DFT results

When Pd9Al2Sn (space group P-3m1, No. 164) is calculated with PET-OMAD-S (machine-learned potential) (remark: doubtful: the cell and its end members may not have kept one structure), the energy of mixing from Pd3Sn and Pd3Al in the Pm-3m structure is 1.241 meV/atom.